Task: estimate the DFT (r2SCAN) result for Pd6HfCa [P4/mmm, tetragonal].
Answer: g(EF) 0.41 per eV per atom